- LaPdY$_{2}$ (Pnma): r2SCAN mean Bader charge (La) 0.79 e, mean Bader charge (Y) 0.85 e, mean Bader charge (Pd) -2.49 e